Calculated properties

crystal	symmetry	method	remark	total spin moment per formula unit [μB]
Cs2LiRuC6N6	Fm-3m	SCAN+rVV10	another spin order may be lower	1.00
TiFe3Tl2	P4/mmm, #123	DFT-r2SCAN	doubtful; another spin order may be lower	6.71